Simulation summary

Task: estimate the rev-vdW-DF2 result for rock-salt GeS.
Answer: cell volume V (Z = 4) 158.4 Å³ and volume per atom 19.80 Å³

Task: estimate the r2SCAN result for tetragonal Au2ZnSiTe4 [I-4].
Answer: cell volume 467.2 Å³, number of atoms in the cell 16 and volume per atom 29.20 Å³